Simulation summary

PtPb (P63/mmc) / optB88-vdW / volume of the conventional unit cell (Z = 2) 92.80 Å³
Mn3Co20B6 (Fm-3m) / DFT-r2SCAN / cell volume 1137 Å³ / number of atoms in the cell 116
aluminum triiodide (AlI3) (Pnma, no. 62) / r2SCAN+rVV10 / volume of the conventional unit cell (16 atoms) 654.9 Å³ / volume per atom 40.93 Å³
Al3AsSe3 (R3m) / DFT-r2SCAN / unit-cell volume (hexagonal axes, 21 atoms) 491.3 Å³